DFT results

LaAsO4 (space group I41/a), interstitial As, in the growth that favours it most; r2SCAN with HSE06 band edges; defect formation energy at the valence band maximum (q = -1) 8.96 eV; defect formation energy at the valence band maximum (q = -2) 14.20 eV; defect formation energy at the valence band maximum (q = -3) 18.07 eV
Bi3TeO9B (space group P63), Pb(Bi), at the defect's most favorable μ limit; r2SCAN with HSE06 band edges (remark: further charges may be stable); defect formation energy at the valence band maximum (q = -1) 2.18 eV
AuAgTeSe3 (space group P21/m), H(i), at the defect's most favorable μ limit; r2SCAN+rVV10 with HSE06 band edges; defect formation energy at the valence band maximum (q = +1) 1.16 eV; defect formation energy at the valence band maximum (q = 0) 1.37 eV; defect formation energy at the valence band maximum (q = -1) 2.18 eV
Ag2CdGeTeSe3 (space group Cm), N on Se's site, site 2a at 0.85 0 0.71, in the growth that favours it most; r2SCAN+rVV10 with HSE06 band edges; defect formation energy at the valence band maximum (q = 0) 3.17 eV; defect formation energy at the valence band maximum (q = -1) 3.21 eV